Computed values

YSc3O6 [P21/m], Mg on Y's site / r²SCAN with HSE06 band edges / trap level E_t − E_v (0/−1): 0.75 eV / trap depth E_c − E_t (0/−1): 3.52 eV
La₂Ag₂O₂TeSe [P4mm, #99], N_{Te} / r²SCAN with HSE06 band edges / trap level E_t − E_v (+1/−1): 0.53 eV / trap depth E_c − E_t (+1/−1): 1.52 eV